First-principles data

C5H9Br4FeN2 (P21)
functional: r2SCAN+rVV10
mean Bader basin volume (N): 11.3 Å³
mean Bader basin volume (H): 6.4 Å³
mean Bader basin volume (Fe): 12.3 Å³
mean Bader basin volume (C): 10.1 Å³
mean Bader basin volume (Br): 39.7 Å³

trigonal GeBiSe<sub>3</sub> (P-31m)
functional: r2SCAN+D3(BJ)
formation energy: -0.38 eV/atom

hexagonal lanthanum fluoride selenide (P6<sub>3</sub>mc)
functional: SevenNet-0 (machine-learned potential)
lowest optical phonon at the zone centre (negative if imaginary): 41.61 cm⁻¹

tetragonal Co<sub>2</sub>Pd<sub>11</sub>In<sub>3</sub>S<sub>2</sub> (I4/mmm), double counting: fixed, bands: pbesol, kelvin: 600
functional: PBEsol+DMFT at 600 K with a fixed double counting
magnetic ions' share of the states at the poorer edge of the gap by DMFT, taken as 0 if there is no gap or a wide band sets it: 0.00 %

glassy Zr<sub>0.1667</sub>Si<sub>0.1667</sub>O<sub>0.6667</sub>, point defect B<sub>Si</sub>, mean over sites
functional: DFT-HSE06
remark: this method failed its lab check; a learned potential made the glass
transition level above valence band (0/-1): 1.13 eV
transition level below conduction band (0/-1): 4.44 eV

cubic Ce<sub>3</sub>FeIn (Pm-3m)
functional: DFT-r2SCAN
remark: without LO-TO splitting
highest zone-center phonon frequency: 118 cm-1

monoclinic Sr<sub>2</sub>Mn<sub>2</sub>SnO<sub>8</sub> (C2/m)
functional: r2SCAN+U
bulk over shear modulus: 2.52
longitudinal sound speed: 6.19 km/s
transverse sound speed: 3.15 km/s
mean sound speed: 3.53 km/s
Debye temperature: 443 K
minimum lattice thermal conductivity: 1.2 W/(m K)

1T-tantalum carbosulfide
functional: r2SCAN+rVV10
highest mode slope: 4.9 cm-1/GPa
highest mode Gruneisen parameter: 0.46
least Gruneisen parameter of modes from 50 cm-1: 0.26
bulk modulus: 57 GPa

K2ZrSe2S (C2/c)
functional: r2SCAN+rVV10
nearest neighbours (Zr–S): 2.33 Å
nearest neighbours (Zr–Se): 2.62 Å
nearest neighbours (K–S): 3.12 Å

monoclinic TaNbAs<sub>4</sub> (Cm), +3% uniaxial strain along [001]
functional: DFT-PBEsol
remark: without LO-TO splitting
highest zone-center phonon frequency: 278 cm-1

monoclinic NbRu<sub>2</sub>RhAl<sub>2</sub> (P2/m)
functional: HISS
volume: 13.9 Å³/atom

triclinic Sr<sub>2</sub>NiIrO<sub>6</sub> (P1)
functional: r2SCAN+U
electron mass (at 35° from the normal to the ab plane): 1.5 m_e
electron mass (at 20° from the normal to the ac plane): 1.8 m_e
electron mass (at 35° from b): 37 m_e

Gd3Mg2AlSi2O12 (I41/acd)
functional: r2SCAN+U ΔSCF, scaled to measurement
estimated energy of Ce³⁺'s lowest 4f-5d absorption: 2.15 eV

tetragonal PdGaCrO<sub>6</sub> (P4<sub>2</sub>nm)
functional: r2SCAN + spin-orbit coupling
orbital moments (spins along c, Cr): -0.026 μB
orbital moments (spins along a, Cr): -0.020 μB

orthorhombic LaTa<sub>3</sub>O<sub>9</sub> (Pnma), (010) face, outermost layer a half-occupied layer of LaO<sub>3</sub>, subsurface 2 O, from the bulk band edges
functional: DFT-HSE06
surface electron affinity: 2.99 eV

Ga3AlN3P (R3m), +2% biaxial strain in the (0001) plane
functional: DFT-PBEsol
computed smallest direct gap: 0.353 eV

trigonal Ta<sub>2</sub>Sn<sub>3</sub>Te<sub>10</sub> (P-3m1)
functional: BEEF-vdW
density of states within about 0.4 eV of the Fermi level: 0.563 states/eV per atom

W5TaN6 (P3m1)
functional: DFT-PBEsol
lowest optical phonon at the zone centre (negative if imaginary): 22.35 cm⁻¹

rhombohedral CoPt (R-3m)
functional: DFT-r2SCAN
formation energy: -0.02 eV/atom
measured: CoPt (P4/mmm): formation enthalpy -26.8 kJ/mol, or -0.139 eV/atom (ordered)

cubic Ag<sub>2</sub>Mg<sub>2</sub>F<sub>7</sub> (Fd-3m)
functional: DFT-r2SCAN
volume: 12.3 Å³/atom

trigonal HfMnSb<sub>2</sub> (P-3m1)
functional: DFT-r2SCAN
reflectance (450 nm): 46 %
reflectance (550 nm): 43 %
reflectance (633 nm): 45 %
reflectance (650 nm): 45 %

tetragonal SrSnF<sub>4</sub> (P4/nmm), (102) face, outermost layer F, subsurface F and F
functional: r2SCAN+rVV10
filled surface states above valence top: 0.44 eV
tensile surface stress averaged over directions: 0.8 N/m

rhombohedral BiZnO<sub>3</sub> (R3), mobile holes (h⁺)
functional: HSE06 + spin-orbit coupling
highest power factor over relaxation time (300 K): 18 ×10¹⁰ W/(m K² s)
highest power factor over relaxation time (600 K): 28 ×10¹⁰ W/(m K² s)
highest power factor over relaxation time (900 K): 31 ×10¹⁰ W/(m K² s)

LiCl·H2O (Cmcm), F on O's site, in the growth that favours it most
functional: r2SCAN with HSE06 band edges
formation energy with Fermi level in mid gap: 2.43 eV